Simulation summary

r²SCAN+rVV10 gives trigonal Si3N4(10-10) with a MoN(10-11) overlayer (remark: this method failed a lab check: work of separation) a work of separation W_sep of 2.80 J/m^2. r²SCAN+U+rVV10 predicts that MnSb2F12 [P-1] has a phonon free energy F_ph(50 K) of 56 meV per atom, a phonon free energy F_ph(100 K) of 53 meV per atom, a phonon free energy F_ph(200 K) of 40 meV per atom, a phonon free energy F_ph(298 K) of 18 meV per atom, a phonon free energy F_ph(600 K) of -87 meV per atom and a phonon free energy F_ph(1000 K) of -282 meV per atom. r²SCAN predicts that Sc5ZrCo4 [P4/mmm] has a shear modulus of 54 GPa and a Young modulus of 135 GPa. r²SCAN gives CaLuCuSeS2 [Cmcm] an occupied Se 4p band center relative to the valence band maximum of -3.17 eV, a 3p-projected electron count per S site in the occupied bands of 5.0 and an occupied S 3p band center relative to the valence band maximum of -3.14 eV. GGA-PBEsol gives CaY2O4 [Cmcm] a formation enthalpy of -3.41 eV atom⁻¹. r²SCAN+rVV10 gives K2Ba9Sn3O4(010) surface [Cmmm] a surface energy γ of 0.50 J/m^2. r²SCAN with HSE06 band edges predicts that the selenium vacancy (VSe) in ZnBe3Se4 [P-43m] (at the defect's most favorable μ limit) (remark: further charges may be stable) has a formation energy E_f of the defect with charge +2 for a Fermi level at the top of the valence band of -0.32 eV, a formation energy E_f of the defect with charge +1 for a Fermi level at the top of the valence band of 1.27 eV, a formation energy E_f of the defect with charge 0 for a Fermi level at the top of the valence band of 2.55 eV, a formation energy E_f of the defect with charge -1 for a Fermi level at the top of the valence band of 5.37 eV, a formation energy E_f of the defect with charge -2 for a Fermi level at the top of the valence band of 8.56 eV and a formation energy E_f of the defect with charge -3 for a Fermi level at the top of the valence band of 12.39 eV. r²SCAN with spin–orbit coupling gives Bi4Ti3O12 [C2/m] a spin-orbit-induced spin splitting in the valence band of 0.00 meV, a linear spin-splitting coefficient for holes of 0.00 eV Å, a spin splitting of the conduction band of 0.00 meV and a conduction-band spin-splitting constant α of 0.00 eV Å. r²SCAN gives BaZrTeO6 [P-31c] a constant-volume specific heat (Cv, 298 K) of 0.377 J g⁻¹ K⁻¹. r²SCAN gives ScTe [P63/mmc] an rms Fermi velocity √⟨v_F²⟩ of 0.27 ×10⁶ m/s, a logarithmic average phonon frequency ω_log of 13 meV, a root-mean-square phonon energy ħω_2 weighted by electron–phonon coupling of 17 meV, a λ⟨ω²⟩ of 110 meV², a phonon energy at which the cumulative electron-phonon coupling λ(ω) reaches half its total of 15 meV and an energy of the highest-frequency phonon mode of 27 meV. r²SCAN predicts that C14 ErMg2 has a reflectivity at 450 nm of 57 %, a reflectivity at 550 nm of 47 %, a reflectivity at 633 nm of 51 % and a reflectivity at 650 nm of 54 %. r²SCAN gives CoPd6Ag [P4/mmm] a bulk elastic modulus of 166 GPa.